Formula & Space group & Method & Result \\
\hline
Hf2CrSi2 & C2/m, no. 12 & GGA-PBEsol & unit cell volume (Z = 4) 316.0 Å³; volume per atom 15.80 Å³ \\
La2NiCuGe4 & Amm2, no. 38 & SevenNet-0 (machine-learned potential) & volume of the conventional unit cell (16 atoms) 320.6 Å³ \\
Fe2CoOs & Fm-3m & r2SCAN+rVV10 & conventional cell volume 199.0 Å³; number of atoms in the cell 16; volume per atom 12.44 Å³ \\
Cu2GeTeS2 & Imm2, no. 44 & r2SCAN+rVV10 & volume of the unit cell 246.8 Å³; number of formula units Z 2; volume per atom 20.57 Å³ \\